Calculated properties

- Sr5P4 in Cmce, orthorhombic, at 600 K: r2SCAN+rVV10 lattice thermal conductivity κL 1.2 W m⁻¹ K⁻¹, κ_lat without phonon-isotope scattering 1.2 W m⁻¹ K⁻¹, κ_lat (grain size 100 nm) 0.95 W m⁻¹ K⁻¹, thermal diffusivity of the lattice 0.79 mm²/s, isochoric heat capacity Cv 1.48 MJ/(m³ K), heat-capacity-weighted anharmonic phonon linewidth as a percentage of frequency 5.3
- YMn7O12 in Im-3, cubic: r2SCAN μ0M 1.61 T, spin polarization at the Fermi level 100 %
- Sr2V3O9 in P2_1/c, monoclinic: r2SCAN+U occupation n_3d per V atom 2.9, occupied V 3d band centre relative to the VBM -4.13 eV, occupation n_2p per O atom 4.9, occupied O 2p band centre relative to the VBM -3.33 eV
- Na3U2VSe6 in C2/m, monoclinic: r2SCAN occupied Se 4p band centre relative to the VBM -3.27 eV